r2SCAN+rVV10 gives N₂Rb₂Se (space group C2/c) an electron band mass of 1.50 mₑ. PET-OMat-S (machine-learned potential) predicts that Nb6Cu7 (space group R-3m) has a c44 of 63.04 GPa, a ν (Hill average) of 0.330, a polycrystalline longitudinal sound velocity of 5.248 km s⁻¹, a polycrystalline transverse sound velocity of 2.641 km s⁻¹ and a Debye temperature from elastic constants of 359.3 K. r²SCAN gives As₂CeMn₂O₂Pu (space group P4mm) a J_s of 0.32 T. r²SCAN gives AuNb₅Ru₆ (space group Immm) an atomic volume of 15.7 Å^3/atom. In the lab, Sn (tetragonal, I41/amd) shows a shear modulus of 18.4 GPa. In the lab, Sn (β, I41/amd) shows a Young's modulus of 50 GPa. WC gives bct Sn (space group I4/mmm) a D(E) averaged from about 0.4 eV below to about 0.4 eV above E_F of 0.537 states/eV per atom, a shear modulus (VRH average) of 11.73 GPa, a Young's modulus (Voigt–Reuss–Hill average) of 32.70 GPa, a c11 of 60.93 GPa, a c12 of 46.87 GPa and a c13 of 46.22 GPa. r²SCAN gives HfMgN₂ (space group Pnma) (temp. 300 K) a frequency at which the normalised accumulated lattice thermal conductivity reaches 50% of 61 1/cm and a frequency at which the normalised accumulated lattice thermal conductivity reaches 90% of 135 1/cm. r²SCAN predicts that Ba₂Si₃ (space group Cmcm) has a Fermi-level density of states of 0.39 per eV per atom. HSE gives TiSiO4 (space group P63mc) a calculated band gap of 5.94 eV. r2SCAN shifted to the HSE06 gap predicts that F₃Pm (space group I4/mmm) has a n(E ⊥ c) at 589 nm of 1.70 and a refractive index n in the crystallographic c direction at λ = 589 nm of 1.68. r2SCAN+rVV10 gives Br₃CsInLi (space group P2₁/m) an energy above hull (E_hull) of 69 meV per atom, a cohesive energy of the solid of 3.04 eV atom⁻¹ and a volumetric mass density of 3.59 g/cm^3. r2SCAN+rVV10 gives the (101) surface of Ag2In2SeS3 (space group C2) a surface energy per unit area of 0.57 J m⁻². EAM (force field) predicts that Al₂AuPt (space group Fm3̄m) has a min. optical phonon freq. at Γ (imag. as negative) of 77.40 1/cm. GGA-PBEsol predicts that YGaCO (space group R-3m) (-4.5% uniaxial strain along [1-100], other dimensions held) has an ε_s of 19.2. r²SCAN predicts that Gd₆IrO₁₂ (112̄0) (space group R3̄) (outermost layer Gd, subsurface O) has an occupied surface-state energy referenced to the valence band top of 0.19 eV and an isotropic surface stress f (tensile positive) of 1.1 N/m. r²SCAN gives hexagonal GaInO₃ (space group P6₃/mmc) (temp. 300 K) a κ_L of 23 W m⁻¹ K⁻¹, a lattice contribution to thermal conductivity in the isotopically pure limit of 23 W m⁻¹ K⁻¹, a lattice thermal conductivity of a polycrystal with 100 nm grains of 11 W m⁻¹ K⁻¹, a phononic thermal diffusivity of 8.4 mm²/s, an isochoric heat capacity per unit volume of 2.77 MJ/(m³ K) and a C_v-weighted anharmonic phonon linewidth as % of frequency of 1.6. r2SCAN+U shifted to the HSE06 gap predicts that Be₂F₈MnSr (space group C2/m) has a direct absorption onset at α = 1 μm⁻¹ of 8.25 eV, a calculated blueshift of the absorption onset from the bandgap of 2.31 eV, a direct absorption onset at α = 10 μm⁻¹ of 9.75 eV, a direct optical absorption coefficient α at λ = 589 nm of 0.00 per μm and an ideal solar cell efficiency for a 0.5 μm thick absorber with direct absorption only of 0.0 %.